Simulation summary

1. monoclinic hafnium dioxide (space group P21/c), defect pair of a La dopant on a Hf site and a vacancy on the O sublattice: r2SCAN meta-GGA binding energy Eb (La_Hf^0 + V_O^2+ → (La_Hf–V_O)^2+, isolated defects minus complex) 0.57 eV, binding energy Eb (La_Hf^- + V_O^2+ → (La_Hf–V_O)^+, isolated defects minus complex) 1.35 eV, binding energy Eb (La_Hf^- + V_O^+ → (La_Hf–V_O)^0, isolated defects minus complex) 1.03 eV, binding energy Eb (La_Hf^- + V_O^0 → (La_Hf–V_O)^-, isolated defects minus complex) 0.46 eV, binding energy Eb (La_Hf^- + V_O^- → (La_Hf–V_O)^2-, isolated defects minus complex) 0.29 eV
2. monoclinic InGaZnO4 (indium gallium zinc oxide) (space group P2/m), defect pair of a Hf dopant on an In site and a Sn dopant on an In site, compositionally ordered alloy: HSE06 hybrid DFT binding energy Eb (Hf_In^+ + Sn_In^+ → (Hf_In–Sn_In)^2+, isolated defects minus complex) -0.27 eV